{"formula": "Cs2CaF4", "sg": "I4/mmm", "xc": "a learned potential, on slabs that it relaxed and DFT didn't", "area-weighted surface energy of the Wulff shape (MLIP-relaxed slabs, no DFT relaxation) [J/m2]": 0.31, "Wulff area fraction of the main facet family from slabs relaxed with a machine-learning potential but not with DFT [%]": 51, "flatness of the equilibrium crystal shape from slabs relaxed with a machine-learning potential rather than DFT": 1.86, "elongation of the Wulff polyhedron based on surface slabs relaxed by a machine-learned force field instead of DFT": 1, "sphericity of the equilibrium crystal shape from slabs relaxed with a machine-learning potential rather than DFT": 0.80}